Simulation summary

Q: What does PET-MAD-S 1.6 (machine-learned potential) give for γ-copper(I) bromide?
A: The unit cell volume (Z = 4) is 180.2 Å³.

Task: estimate the DFT (r2SCAN) result for LaNiZn11 (space group C2/m).
Answer: unit-cell volume 398.3 Å³, number of formula units Z 2 and volume per atom 15.32 Å³

Task: estimate the DFT (r2SCAN) result for Ca2IrSi3 (space group P6/mmm).
Answer: cell volume V 247.6 Å³ and number of atoms in the cell 12

Q: What does SevenNet-0 (machine-learned potential) give for PtNiGeSi (space group P4mm)?
A: The unit cell volume (Z = 1) is 56.40 Å³.

Q: What does rev-vdW-DF2 give for Ca4Se3 (space group #166)?
A: The unit cell volume (hexagonal axes) is 598.3 Å³ and the number of atoms in the cell is 21.

Q: What does MACE-MPA-0+D3(BJ) (machine-learned potential) give for ordered ZnS0.5Se0.5 (space group #115)?
A: The unit cell volume is 84.47 Å³ and the number of atoms in the cell is 4.

Q: What does DFT (PBE) give for δ-WN (space group P-6m2)?
A: The volume of the conventional unit cell is 20.83 Å³ and the number of formula units Z is 1.

Q: What does PET-OMAD-S (machine-learned potential) give for Ge5SSe2Te2 (space group #160)?
A: The cell volume (hexagonal axes) is 690.5 Å³ and the number of formula units Z is 3.

Q: What does r²SCAN+U give for manganese tetrafluoride (MnF4) (space group #33)?
A: The volume of the conventional unit cell (Z = 16) is 1654 Å³ and the volume per atom is 20.68 Å³.

Q: What does DFT (PBEsol) give for C2NbSi (space group #156)?
A: The unit cell volume is 97.15 Å³ and the number of formula units Z is 2.

Q: What does DFT (PBEsol) give for Pb5SnSe6 (space group C2/m)?
A: The volume of the conventional unit cell (24 atoms) is 668.8 Å³.

Q: What does GFN1-xTB (tight binding) give for ordered Ge0.125Si0.875 (space group #38)?
A: The unit cell volume is 356.3 Å³ and the number of atoms in the cell is 16.

Task: estimate the PBE0 result for Ba2O8Sn3 (space group #12).
Answer: unit-cell volume (Z = 2) 419.1 Å³ and volume per atom 16.12 Å³

Task: estimate the DFT (r2SCAN) result for Li3Ti3Mo4Si4N16 (space group P-3m1).
Answer: unit cell volume (Z = 1) 300.6 Å³ and volume per atom 10.02 Å³

Q: What does r²SCAN+rVV10 give for ordered PaSb0.5As0.5 (space group #166)?
A: The unit cell volume (hexagonal axes, 12 atoms) is 315.5 Å³.

Task: estimate the DFT (PBEsol) result for FeSbO4 (space group F222).
Answer: unit cell volume (Z = 4) 297.2 Å³ and volume per atom 12.38 Å³

Task: estimate the PW91 result for Al2BInN4 (space group #111).
Answer: unit cell volume (8 atoms) 83.57 Å³

Task: estimate the r²SCAN+rVV10 result for orthorhombic gadolinium orthoferrite.
Answer: cell volume V 227.2 Å³ and number of formula units Z 4

Task: estimate the MACE-MPA-0 (machine-learned potential) result for CoNiB2 (space group Amm2).
Answer: volume of the conventional unit cell 63.06 Å³ and number of formula units Z 2

Task: estimate the DFT (r2SCAN) result for CGe2NZr4 (space group #164).
Answer: cell volume V 129.5 Å³, number of formula units Z 1 and volume per atom 16.19 Å³

Q: What does DFT (PBE) give for Be3MgO4 (space group #156)?
A: The unit cell volume is 66.17 Å³, the number of atoms in the cell is 8 and the volume per atom is 8.272 Å³.

Q: What does r²SCAN+D3(BJ)-ATM give for Cs3InO6Tl2 (space group #12)?
A: The volume of the unit cell (24 atoms) is 425.1 Å³.

Q: What does r²SCAN+rVV10 give for BaBi2Zn (space group #139)?
A: The unit-cell volume (Z = 4) is 505.6 Å³.

Q: What does r²SCAN+rVV10 give for InPb4Te5 (space group #139)?
A: The volume of the conventional unit cell is 667.4 Å³ and the number of formula units Z is 2.

Q: What does vdW-DF-cx give for PbSrBiSbO6 (space group F-43m)?
A: The volume of the conventional unit cell is 627.8 Å³ and the number of formula units Z is 4.

Q: What does PET-MAD-S 1.6 (machine-learned potential) give for CHfTa (space group #156)?
A: The unit-cell volume is 44.47 Å³ and the number of atoms in the cell is 3.

Q: What does DFT (r2SCAN) give for Au2BeSe4Si (space group #121)?
A: The unit cell volume (16 atoms) is 354.7 Å³ and the volume per atom is 22.17 Å³.

Q: What does DFT (r2SCAN) give for Cd3STe3Zn (space group #160)?
A: The unit cell volume (hexagonal axes) is 740.7 Å³ and the number of formula units Z is 3.

Task: estimate the AM05 result for Cu (space group Fm-3m).
Answer: cell volume V (4 atoms) 45.27 Å³ and volume per atom 11.32 Å³

Q: What does PET-OMat-S (machine-learned potential) give for dicobalt silicide (Co2Si) (space group #194)?
A: The cell volume V (Z = 2) is 64.19 Å³.

Q: What does DFT (r2SCAN) give for BaSnPbTe3 (space group C2/m)?
A: The volume of the unit cell is 889.6 Å³ and the number of formula units Z is 4.

Q: What does DFT (r2SCAN) give for CaB2O4 (space group Ama2)?
A: The conventional cell volume is 251.2 Å³ and the number of atoms in the cell is 28.